With r2SCAN+rVV10, we obtain for CsCuPo (C2/m) a shortest Cu–Cu bond length of 2.52 angstrom, a shortest Cu–Po bond length of 2.68 angstrom and a shortest Cs–Cu bond length of 3.38 angstrom. With r2SCAN+rVV10, we obtain for Fr<sub>2</sub>PoS<sub>2</sub> (Cmc2<sub>1</sub>, no. 36) a shortest Po–S bond length of 2.55 angstrom and a shortest Fr–S bond length of 3.53 angstrom. With r²SCAN, we obtain for Ti<sub>2</sub>Pd<sub>2</sub>Cu<sub>3</sub> (C2/m, no. 12) a shortest Cu–Cu bond length of 2.52 angstrom and a shortest Ti–Pd bond length of 2.65 angstrom. Calculations on Zr<sub>2</sub>Zn (I4/mmm, no. 139) with r²SCAN yield a shortest Zr–Zn bond length of 2.92 angstrom. Calculations on Ca<sub>3</sub>Ce<sub>2</sub>HfN<sub>6</sub> (C2/m, no. 12) with r²SCAN yield a shortest Hf–N bond length of 2.26 angstrom, a shortest Ce–N bond length of 2.40 angstrom and a shortest Ca–N bond length of 2.50 angstrom. Calculations on La<sub>4</sub>CoIr (Cmmm, no. 65) with r²SCAN yield a shortest La–Co bond length of 2.72 angstrom and a shortest La–Ir bond length of 2.84 angstrom. Calculations on Rb2NaNp3O12 (R-3m) with r²SCAN yield a shortest Np–O bond length of 1.82 angstrom, a shortest Na–O bond length of 2.39 angstrom and a shortest Rb–O bond length of 3.17 angstrom. With r2SCAN+U, we obtain for Li2NiMn2O6 (Cmce) a shortest Mn–O bond length of 1.88 angstrom, a shortest Li–O bond length of 1.99 angstrom and a shortest Ni–O bond length of 2.02 angstrom. With r²SCAN, we obtain for Y<sub>2</sub>Ni<sub>4</sub>GeP<sub>3</sub> (P4mm, no. 99) a shortest Ni–P bond length of 2.23 angstrom, a shortest Ni–Ge bond length of 2.34 angstrom and a shortest Y–P bond length of 2.98 angstrom. With r²SCAN, we obtain for CuScSnS<sub>3</sub> (Cmcm, no. 63) a shortest Cu–S bond length of 2.28 angstrom, a shortest Sc–S bond length of 2.61 angstrom and a shortest Sn–S bond length of 2.91 angstrom. With r²SCAN, we obtain for Ti<sub>6</sub>CoCu (I4/mmm, no. 139) a shortest Ti–Co bond length of 2.63 angstrom, a shortest Ti–Cu bond length of 2.63 angstrom and a shortest Ti–Ti bond length of 2.85 angstrom. With r²SCAN, we obtain for CaCo<sub>3</sub>P<sub>2</sub> (C2/m, no. 12) a shortest Co–P bond length of 2.15 angstrom and a shortest Ca–P bond length of 2.82 angstrom. With r2SCAN+rVV10, we obtain for PdC<sub>6</sub>N<sub>4</sub>H<sub>8</sub>Cl<sub>2</sub> (P-1, no. 2) a shortest N–H bond length of 1.02 angstrom, a shortest C–H bond length of 1.08 angstrom, a shortest C–N bond length of 1.34 angstrom, a shortest Pd–N bond length of 2.02 angstrom and a shortest Pd–Cl bond length of 2.32 angstrom. Calculations on Cs<sub>2</sub>MnSnTe<sub>4</sub> (Fddd, no. 70) with r2SCAN+rVV10 yield a shortest Sn–Te bond length of 2.76 angstrom, a shortest Mn–Te bond length of 2.77 angstrom and a shortest Cs–Te bond length of 3.92 angstrom. With r²SCAN, we obtain for Sc<sub>5</sub>Co<sub>4</sub>Ni (P4/mmm, no. 123) a shortest Sc–Co bond length of 2.69 angstrom and a shortest Sc–Ni bond length of 2.74 angstrom. Calculations on Ti<sub>3</sub>RhSi<sub>3</sub> (Cmcm, no. 63) with r²SCAN yield a shortest Rh–Si bond length of 2.33 angstrom, a shortest Si–Si bond length of 2.33 angstrom and a shortest Ti–Si bond length of 2.55 angstrom.